First-principles data

Crystal & Space group & Method & Thermodynamic critical field at 0 K [mT] \\
\hline
Zr6RuBi2 & P-62m & derived from r2SCAN and from Eliashberg theory (on PBEsol's linear response) & 75 \\